Computed values

At the the spin-polarised Bethe-Salpeter equation (on G0W0's levels from HSE06) level, MnCaNaO4 in Cmcm shows an energy of the lowest d-d exciton by the Bethe-Salpeter equation of 1.24 eV.